At the HSEsol level, SnGe2C [R3m] (remark: without LO-TO splitting) shows a maximum zone-center phonon frequency (no LO-TO splitting) of 632 cm^-1.
At the SevenNet-0 (machine-learned potential) level, rhombohedral BaCaSbBr [R-3m, #166] (remark: without LO-TO splitting) shows a maximum zone-center phonon frequency (no LO-TO splitting) of 156 cm^-1.
According to BEEF-vdW, hexagonal LiVTe2 [P63/mmc, #194] (remark: doubtful: the result may have an error that comes from the set-up or the analysis; without LO-TO splitting) has a maximum zone-center phonon frequency (no LO-TO splitting) of 288 cm^-1.
At the r²SCAN+U level, monoclinic MgFeF5 [C2/c, #15] (remark: has imaginary modes; without LO-TO splitting) shows a maximum zone-center phonon frequency (no LO-TO splitting) of 640 cm^-1.